AgCoCrF6 in No. 163 by r2SCAN+U and HSE06 -> electronic permittivity 2.39, ionic permittivity 3.09, refractive index 1.55, birefringence 0.055, reflectance below the gap 0.046, electronic polarisability 9.38 Å³ per formula unit
Cu2NiF6 in No. 12 by r2SCAN+U and HSE06 -> electronic permittivity 2.52, ionic permittivity 3.17, refractive index 1.59, birefringence 0.094, reflectance below the gap 0.051, electronic polarisability 8.09 Å³ per formula unit